Simulation summary

With r2SCAN+rVV10, we obtain for Cs2CaCe2Se6 [No. 12] a bulk over shear modulus of 1.94, a longitudinal sound speed of 3.27 km/s, a transverse sound speed of 1.81 km/s, a mean sound speed of 2.01 km/s, a Debye temperature of 182 K and a minimum lattice thermal conductivity of 0.35 W/(m K).
With r2SCAN, we obtain for Ni8RhTe8 [No. 225] (remark: metallic, and in good metals electrons carry most of the heat) a bulk over shear modulus of 2.56, a longitudinal sound speed of 4.24 km/s, a transverse sound speed of 2.15 km/s, a mean sound speed of 2.41 km/s, a Debye temperature of 262 K and a minimum lattice thermal conductivity of 0.63 W/(m K).
Calculations on Mg8Pt4B [No. 227] with r2SCAN (remark: metallic, and in good metals electrons carry most of the heat) yield a bulk over shear modulus of 2.52, a longitudinal sound speed of 4.47 km/s, a transverse sound speed of 2.28 km/s, a mean sound speed of 2.55 km/s, a Debye temperature of 292 K and a minimum lattice thermal conductivity of 0.74 W/(m K).
Calculations on C7H13NO2 [P-1] with r2SCAN+rVV10 yield a bulk over shear modulus of 1.52, a longitudinal sound speed of 4.33 km/s, a transverse sound speed of 2.56 km/s, a mean sound speed of 2.84 km/s, a Debye temperature of 433 K and a minimum lattice thermal conductivity of 1.4 W/(m K).